r²SCAN+rVV10 run on La2Yb2Te5 (space group P2_1/m) (remark: the magnetic order is undecided) finished: magnetic moment per formula unit = 0.06 μB
DFT (r2SCAN) run on RbRh2As2 (space group I4/mmm) finished: magnetic moment per formula unit = 0.00 μB